DFT results

According to r²SCAN+rVV10, the Nb2CS2–monolayer MoSe2 interface has a unrelaxed work of separation of 0.375 J/m², a spacing of 3.148 Å, a work function of the contact of 5.790 eV and a change of vacuum level on adding the sheet of -0.306 eV. At the r²SCAN+rVV10 level, the Mo(100)–monolayer ZrS2 interface (remark: the sheet didn't stay whole) shows a unrelaxed work of separation of 3.153 J/m², a spacing of 1.495 Å, a work function of the contact of 3.920 eV and a change of vacuum level on adding the sheet of 1.387 eV. At the r²SCAN+rVV10 level, monolayer α-In2Se3 (octahedral In down) on Ti(10-11) (remark: the sheet didn't stay whole) shows a unrelaxed work of separation of 6.038 J/m², a spacing of 1.179 Å, a work function of the contact of 3.996 eV and a change of vacuum level on adding the sheet of 0.320 eV. According to r²SCAN+rVV10, the Ir(100)–monolayer MoS2 interface has a unrelaxed work of separation of 1.872 J/m², a spacing of 2.225 Å, a work function of the contact of 5.757 eV and a change of vacuum level on adding the sheet of -0.760 eV. According to r²SCAN+rVV10, the Tl(0001)–monolayer antimonene interface has a unrelaxed work of separation of 0.498 J/m², a spacing of 3.06 Å and a work function of the contact of 3.61 eV. According to r²SCAN+rVV10, the Ru(0001)–monolayer Bi2Se3 interface has a unrelaxed work of separation of 1.805 J/m², a spacing of 2.182 Å, a work function of the contact of 5.144 eV and a change of vacuum level on adding the sheet of -0.422 eV. At the r²SCAN+rVV10 level, the Pt(111)–monolayer SnSe2 interface shows a unrelaxed work of separation of 1.850 J/m², a spacing of 2.161 Å, a work function of the contact of 5.822 eV and a change of vacuum level on adding the sheet of -0.750 eV. At the r²SCAN+rVV10 level, the MoSi2(110)–monolayer α-In2Se3 (octahedral In down) interface shows a unrelaxed work of separation of 1.163 J/m², a spacing of 2.514 Å and a work function of the contact of 4.159 eV. According to r²SCAN+rVV10, the NiAl(110)–monolayer MoS2 interface has a unrelaxed work of separation of 0.750 J/m², a spacing of 2.371 Å, a work function of the contact of 4.822 eV and a change of vacuum level on adding the sheet of 0.029 eV. At the r²SCAN+rVV10 level, monolayer arsenene on TiC(100) shows a unrelaxed work of separation of 0.634 J/m², a spacing of 2.76 Å, a work function of the contact of 4.60 eV and a change of vacuum level on adding the sheet of -0.292 eV. According to r²SCAN+rVV10, the PtTe2–monolayer α-In2Se3 (octahedral In down) interface has a unrelaxed work of separation of 0.371 J/m², a spacing of 2.98 Å, a work function of the contact of 4.35 eV and a change of vacuum level on adding the sheet of -0.562 eV. According to r²SCAN+rVV10, the Ta(111)–monolayer MoSe2 interface has a unrelaxed work of separation of 1.87 J/m², a spacing of 2.04 Å, a work function of the contact of 3.71 eV and a change of vacuum level on adding the sheet of 0.746 eV.